PdSi6 (space group Cmcm); PET-MAD, harmonic, at constant volume, on a structure that the potential relaxed and DFT didn't; harmonic heat capacity at 298 K by a learned potential 143.5 J/(mol K)
Zr2SiN4 (space group Fddd); PET-MAD, harmonic, at constant volume, on a structure that the potential relaxed and DFT didn't; harmonic heat capacity at 298 K by a learned potential 118.3 J/(mol K)
CuFeHf2O6 (space group P2_1/c); PET-OMat, harmonic, at constant volume, on a structure that the potential relaxed and DFT didn't; harmonic heat capacity at 298 K by a learned potential 195 J/(mol K)
Ti2GaSi3 (space group Amm2); a learned potential, harmonic, at constant volume, without any electrons' part, on a structure that the potential relaxed and DFT didn't; harmonic heat capacity at 298 K by a learned potential 130.2 J/(mol K)